{"formula": "Ta2MoSe6", "sg": "C2/m", "xc": "r2SCAN+rVV10", "energy above hull (E_hull) [meV/atom]": 50, "cohesive energy Ec [eV atom⁻¹]": 5.15, "DOS(EF) [per eV per atom]": 0.29, "bare electronic specific heat coefficient γ [mJ/(mol K²)]": 6.12, "density [g cm⁻³]": 7.79, "ΔHf (incl. SOC) [eV atom⁻¹]": -0.830}
{"formula": "GdAuSi", "sg": "P6₃/mmc", "xc": "r2SCAN meta-GGA", "energy above hull (E_hull) [meV/atom]": 0.0, "cohesive energy Ec [eV atom⁻¹]": 4.92, "DOS(EF) [per eV per atom]": 0.34, "bare electronic specific heat coefficient γ [mJ/(mol K²)]": 2.43, "density [g cm⁻³]": 9.98, "ΔHf (incl. SOC) [eV atom⁻¹]": -0.912}
{"formula": "Co₂RhTa₄Se₁₂", "sg": "C2/m", "xc": "r2SCAN+rVV10", "energy above hull (E_hull) [meV/atom]": 9, "cohesive energy Ec [eV atom⁻¹]": 5.05, "DOS(EF) [per eV per atom]": 0.15, "bare electronic specific heat coefficient γ [mJ/(mol K²)]": 6.6, "density [g cm⁻³]": 7.81, "ΔHf (incl. SOC) [eV atom⁻¹]": -0.755}
{"formula": "LaMgRh₂Ga₂", "sg": "P-3m1", "xc": "r2SCAN meta-GGA", "energy above hull (E_hull) [meV/atom]": 1, "cohesive energy Ec [eV atom⁻¹]": 4.47, "DOS(EF) [per eV per atom]": 0.38, "bare electronic specific heat coefficient γ [mJ/(mol K²)]": 5.40, "density [g cm⁻³]": 7.39}
{"formula": "ZrRhPtAu", "sg": "Pmmm", "xc": "r2SCAN meta-GGA", "energy above hull (E_hull) [meV/atom]": 1, "cohesive energy Ec [eV atom⁻¹]": 5.90, "DOS(EF) [per eV per atom]": 0.10, "bare electronic specific heat coefficient γ [mJ/(mol K²)]": 0.92, "density [g cm⁻³]": 14.86, "ΔHf (incl. SOC) [eV atom⁻¹]": -0.843}
{"formula": "CrPd₆Cu₃", "sg": "P2₁/m", "xc": "r2SCAN meta-GGA", "energy above hull (E_hull) [meV/atom]": 42, "cohesive energy Ec [eV atom⁻¹]": 4.07, "DOS(EF) [per eV per atom]": 0.71, "bare electronic specific heat coefficient γ [mJ/(mol K²)]": 16.8, "density [g cm⁻³]": 10.53}
{"formula": "Sr₃Nb₄O₈Te", "sg": "P2₁/m", "xc": "r2SCAN, harmonic, at constant volume", "CV(298 K) from r2SCAN harmonic phonons [J/(mol K)]": 317}
{"formula": "Ti₂InAlC", "sg": "P4/mmm", "xc": "PBEsol+DMFT", "Sommerfeld constant [mJ/(mol K²)]": 10.395}
{"formula": "NbN", "sg": "P-62m", "observed": "NbN (phase not stated): Sommerfeld coefficient = 2.6 mJ/(mol K²) (low-temperature specific heat)", "xc": "PBEsol+DMFT", "Sommerfeld constant [mJ/(mol K²)]": 0.540}
{"formula": "Cr₂MnGa", "sg": "Imm2", "xc": "r2SCAN meta-GGA", "energy above hull (E_hull) [meV/atom]": 44, "cohesive energy Ec [eV atom⁻¹]": 3.33, "DOS(EF) [per eV per atom]": 0.48, "bare electronic specific heat coefficient γ [mJ/(mol K²)]": 4.52, "density [g cm⁻³]": 6.76}
{"formula": "Ca3La2Ag9", "sg": "C222", "xc": "r2SCAN meta-GGA", "energy above hull (E_hull) [meV/atom]": 95, "cohesive energy Ec [eV atom⁻¹]": 3.05, "DOS(EF) [per eV per atom]": 0.54, "bare electronic specific heat coefficient γ [mJ/(mol K²)]": 17.8, "density [g cm⁻³]": 6.97}
{"formula": "CaIr₂Ge₂", "sg": "I4/mmm", "xc": "r2SCAN meta-GGA", "specific heat capacity at 300 K [kJ/(kg K)]": 0.210, "electronic heat capacity [J/(mol K)]": 1.0}